Q: What does r²SCAN+rVV10 give for LiAgBeF4 (space group I-4)?
A: The theoretical Kane energy E_P of the lowest direct interband transition is 0.00 eV.